MnV2O4 (I4_1/a, no. 88), start: r²SCAN; spin-polarised G₀W₀@r2SCAN (with PBE+U's spin-orbit coupling added); band gap by G0W0 from r2SCAN with spin-orbit coupling 1.10 eV; splitting of the conduction edge between the spins by G0W0 from r2SCAN with spin-orbit coupling 0.31 eV; margin from the conduction edge up to the lowest empty d level by G0W0 from r2SCAN with spin-orbit coupling 0.00 eV
CdMn4O5 (R-3m, no. 166), start: r²SCAN; spin-polarised G₀W₀@r2SCAN (with PBE+U's spin-orbit coupling added); band gap by G0W0 from r2SCAN with spin-orbit coupling 1.49 eV; splitting of the conduction edge between the spins by G0W0 from r2SCAN with spin-orbit coupling 0.00 eV; margin from the conduction edge up to the lowest empty d level by G0W0 from r2SCAN with spin-orbit coupling 2.92 eV